{"compound": "CaIr2SiGe", "space_group": "I4mm, No. 107", "method": "vdW-DF-cx", "unit cell volume (Z = 2) [Å³]": 171.5}
{"compound": "LaPtGa2Al4", "space_group": "P4/mmm, No. 123", "method": "HSE06", "volume of the unit cell (8 atoms) [Å³]": 151.3}
{"compound": "Ca3LaSi8", "space_group": "P-4m2", "method": "r²SCAN", "cell volume V (Z = 1) [Å³]": 251.3}
{"compound": "ScTi2InC", "space_group": "P4/mmm", "method": "PET-OMat-S (machine-learned potential)", "volume of the conventional unit cell [Å³]": 82.16, "number of atoms in the cell": 5}
{"compound": "RhAg2Zn5", "space_group": "I4/mmm, No. 139", "method": "PET-MAD-S 1.6 (machine-learned potential)", "unit cell volume (16 atoms) [Å³]": 232.4}
{"compound": "Zr3TlS", "space_group": "Pm-3m, No. 221", "method": "r²SCAN", "cell volume V (5 atoms) [Å³]": 112.3}
{"compound": "Mg2CdZnO4", "space_group": "Amm2, No. 38", "method": "PBEsol", "unit cell volume (16 atoms) [Å³]": 205.6, "volume per atom [Å³]": 12.85}
{"compound": "Ti3Mg2", "space_group": "R-3m, No. 166", "method": "r²SCAN", "conventional cell volume (hexagonal axes) [Å³]": 283.1, "number of atoms in the cell": 15}
{"compound": "anti-CdI2-type Ti2O", "method": "r²SCAN", "cell volume [Å³]": 36.32, "number of formula units Z": 1}
{"compound": "MgZnNiO3", "space_group": "P3m1", "method": "HSE06", "unit-cell volume (6 atoms) [Å³]": 56.28}
{"compound": "SO2", "space_group": "Pmc21, No. 26", "method": "PBE+D3(BJ)", "remark": "doubtful", "volume of the unit cell [Å³]": 173.3, "number of atoms in the cell": 12}
{"compound": "L21 TaCo2Al", "method": "EAM (force field)", "conventional cell volume [Å³]": 219.5, "number of formula units Z": 4, "volume per atom [Å³]": 13.72}